First-principles data

| Crystal | Space group | Method | Result |
|---|---|---|---|
| Mg2AlO4 | I4/mmm | r²SCAN | unit-cell volume (14 atoms) 137.4 Å³ |
| monoclinic OsReCN3 | P2_1 | r²SCAN | unit cell volume 109.0 Å³; number of formula units Z 2 |
| orthorhombic NaMoO2(AsO4) | Pca2_1 | r²SCAN | conventional cell volume (72 atoms) 1000 Å³ |
| Rb3Na2Br5 | I4/mmm | PBE | volume of the unit cell 754.9 Å³; number of formula units Z 2 |
| tetragonal CuScF2Cl2 | P4mm | LDA | cell volume V 91.76 Å³; number of formula units Z 1 |
| MnRh6Al5 | Cmmm | r²SCAN | cell volume (24 atoms) 320.2 Å³ |
| monoclinic Sr3Ca3CoCu2Al3 | Cm | r²SCAN | volume of the conventional unit cell 741.3 Å³; number of formula units Z 2 |
| trigonal Li6NS | P-3m1 | r²SCAN | volume of the conventional unit cell (16 atoms) 244.8 Å³ |
| monoclinic Ca4MnFe3O10 | P2_1/c | r2SCAN+U | volume of the conventional unit cell (36 atoms) 445.3 Å³; volume per atom 12.37 Å³ |
| trigonal LaZn2PN4 | P3_121 | HSE06 | unit cell volume 289.4 Å³; number of atoms in the cell 24 |
| monoclinic ordered HfSe1.75Te0.25 | Cm | PBEsol | cell volume V (24 atoms) 606.7 Å³ |
| trigonal NaCaMgSbSe | P3m1 | r²SCAN | cell volume (5 atoms) 134.9 Å³ |
| rhombohedral Lu2TeS | R3m | r²SCAN | volume of the conventional unit cell (hexagonal axes) 276.0 Å³; number of formula units Z 3 |
| monoclinic RbTlTe3 | C2/c | r2SCAN+rVV10 | conventional cell volume 731.8 Å³; number of formula units Z 4 |
| hexagonal ordered Si0.5Sn0.5 | P6_3mc | GFN1-xTB (tight binding) | conventional cell volume (8 atoms) 220.0 Å³ |
| orthorhombic Be4SO3 | Imma | PBEsol | unit-cell volume (32 atoms) 285.7 Å³ |